DFT results

Within MACE-MPA-0 (machine-learned potential), tetragonal In$_2$Al$_2$SbAs$_3$ (space group P-4m2, #115) (uniaxial strain ε = -0.75% along [001]) is found to have a lowest optical phonon at the zone centre (negative if imaginary) of 43.42 cm⁻¹. rhombohedral In$_6$WO$_{12}$ (indium tungsten oxide) (space group R-3, #148) ((0001) in-plane biaxial strain of +3%, no out-of-plane cell relaxation) was studied in DFT-PBEsol, where its lowest optical phonon at the zone centre (negative if imaginary) equals 56.69 cm⁻¹, its mean electronic relative permittivity equals 5.680, its long-wavelength refractive index (mean over directions) equals 2.383 and its birefringence (extraordinary less ordinary index) equals -0.052. Within MACE-MPA-0 (machine-learned potential), YPd6Si (space group P4/mmm) is found to have a lowest optical phonon at the zone centre (negative if imaginary) of 39.53 cm⁻¹. tetragonal SrAgSi$_3$ (strontium silver silicide) (space group I4mm, #107) was studied in DFT (r2SCAN), where its lowest optical phonon at the zone centre (negative if imaginary) equals 104.5 cm⁻¹. Within PET-MAD-S 1.6 (machine-learned potential), tetragonal Ru-Cu-Sn compound RuCuSn (space group P4/nmm, #129) is found to have a lowest optical phonon at the zone centre (negative if imaginary) of 79.32 cm⁻¹. monoclinic ordered CdSe$_{0.25}$Te$_{0.75}$ (space group Pm, #6) was studied in hybrid DFT (HSE06), where its lowest optical phonon at the zone centre (negative if imaginary) equals 30.81 cm⁻¹. Within PET-OMat-S (machine-learned potential), trigonal Pd-Au-In compound PdAuIn$_2$ (space group P-3m1, #164) ((0001) in-plane biaxial strain of +3%, no out-of-plane cell relaxation) is found to have a lowest optical phonon at the zone centre (negative if imaginary) of 64.79 cm⁻¹. Within DFT-PBEsol, tetragonal BaAuSi$_3$ (barium gold silicide) (space group I4mm, #107) is found to have a lowest optical phonon at the zone centre (negative if imaginary) of 102.8 cm⁻¹, a resistivity from phonons at 300 K (in the basal plane) of 11.74 μΩ cm, a resistivity from phonons at 300 K (along c) of 56.57 μΩ cm, an electron-phonon coupling constant λ of 0.343 and an electrons' mean free path at 300 K of 12.02 nm.